Task: estimate the PET-MAD-S 1.6+D3(BJ) (machine-learned potential) result for Sr4Si3GeF4 [Pm].
Answer: unit cell volume 239.2 Å³, number of atoms in the cell 12 and volume per atom 19.93 Å³

Task: estimate the r²SCAN result for K2LaAu2Se2 [R-3m].
Answer: unit cell volume (hexagonal axes, Z = 3) 649.1 Å³